Task: estimate the HSE06 without dispersion (on r2SCAN+rVV10's structures) result for Pb2ZnO2Cl2 (C2/m) (scheme: MBD-FI, parts: layers).
Answer: HSE06 exfoliation energy without dispersion correction 4.6 meV Å⁻²